* FeNi4Ge3 (P4/mmm): DFT (r2SCAN) lowest ω_opt(Γ) (< 0 if imaginary) 42.55 cm⁻¹
* Re3Al2Si4 (C2, monoclinic): PET-MAD-S 1.6 (machine-learned potential) lowest ω_opt(Γ) (< 0 if imaginary) 109.9 cm⁻¹
* Li2TiO3 (Cmmm): WC lowest ω_opt(Γ) (< 0 if imaginary) -126.0 cm⁻¹
* In3Ga3SeS2Te3 (P1, triclinic): MACE-MPA-0+D3(BJ) (machine-learned potential) lowest ω_opt(Γ) (< 0 if imaginary) 43.41 cm⁻¹